Calculated properties

Task: estimate the rSCAN result for Al2BPAs2 in P3m1 ((0001) plane strained biaxially by +0.5%).
Answer: calculated direct band gap 0.581 eV

Task: estimate the r2SCAN+rVV10 result for Mn at infinite dilution in ZnCu2GeTe4 in I-42m (remark: it replaces Zn; with a chemical potential of -1.07 eV for the replaced atom).
Answer: solution energy E_sol (elemental solute reference) -1.02 eV

Task: estimate the BLYP result for MgCaGeSiN4 in I-4 (periodic 1/1 multilayer).
Answer: direction-averaged hole mass m_h (harmonic mean) 1.400 m₀

Task: estimate the anisotropic Eliashberg theory in r2SCAN result for Y2Sc3Se5 in R-3m.
Answer: anisotropic Eliashberg T_c (r2SCAN) 1.4 K

Q: What does PBEsol give for WNb2B2 in P4/mbm?
A: The shear modulus is 205 GPa and the Young modulus is 499 GPa.

Q: What does r2SCAN+rVV10 give for the YbIn (110)/bcc W (110) interface?
A: The ideal work of separation is 2.92 J/m², the shortest nearest-neighbour distance across the interface is 2.80 Å and the contact potential difference V_CPD is -1.28 eV.

Task: estimate the r²SCAN result for the (001) surface of InPO4·2H2O in P21/c (ending in H (out of OH2) over OH (out of OH2), O, O, P, InOH, O2H, O2H, InOH, P, O, O and OH2).
Answer: H surface-atom displacement along the outward normal, referenced to the slab center -0.12 Å

Task: estimate the r2SCAN+rVV10 result for SrRbGeCl5 in C2/c.
Answer: atomic volume 32.2 Å3/atom

Q: What does r2SCAN+U give for manganese fluorosilicate (MnSiF6) in R-3?
A: The root mean square atomic displacement (Mn, ∥ c, 298 K) is 0.092 Å, the root mean square atomic displacement (Mn, ⊥ c, 298 K) is 0.098 Å, the root mean square atomic displacement (Si, ∥ c, 298 K) is 0.080 Å, the root mean square atomic displacement (Si, ⊥ c, 298 K) is 0.088 Å, the root mean square atomic displacement (F, ∥ c, 298 K) is 0.120 Å and the root mean square atomic displacement (F, ⊥ c, 298 K) is 0.120 Å.

Q: What does r²SCAN give for ZrCeLiN3 in P21/m?
A: The average Bader volume of Li is 3.4 Å^3, the average Bader volume of Ce is 17.1 Å^3, the average Bader volume of Zr is 11.3 Å^3 and the average Bader volume of N is 17.2 Å^3.

Q: What does r2SCAN+rVV10 with HSE06 band edges give for 1L-MoSe2 in contact with ZrC (100) (remark: this method failed a lab check: a barrier's change between two contacts, against spectra)?
A: The n-type Schottky barrier is 0.337 eV and the p-type Schottky barrier is 1.468 eV.

Q: What does r²SCAN give for RhLaBa2O6 in Fm-3m?
A: The O NQR frequency ν_NQR (highest line) is 1.08 MHz.